formula, space group, functional, result
SrMg2Rh, Cmcm, SOGGA, volume of the conventional unit cell (Z = 4) 377.8 Å³
Ba3Ta2O7, I4/mmm, DFT-r2SCAN, volume of the conventional unit cell 361.2 Å³; number of formula units Z 2; volume per atom 15.05 Å³
CuHPO4, "R-3, rhombohedral", r2SCAN+U, volume of the conventional unit cell (hexagonal axes) 1488 Å³; number of atoms in the cell 126; volume per atom 11.81 Å³
Ca2ZrRuO6, I4/m, SevenNet-0 (machine-learned potential), volume of the conventional unit cell 254.5 Å³; number of atoms in the cell 20